Computed values

## AuGe13Si17P in No. 1
r2SCAN results
DOS(EF) (with SOC): 0.10 per eV per atom

## CeVSb3 in No. 57
r2SCAN+rVV10 results
DOS(EF) (with SOC): 0.53 per eV per atom

## Pt5GaSn in No. 123
r2SCAN results
DOS(EF) (with SOC): 0.48 per eV per atom

## V3SnC2 in P63/mmc
r2SCAN results
DOS(EF) (with SOC): 0.62 per eV per atom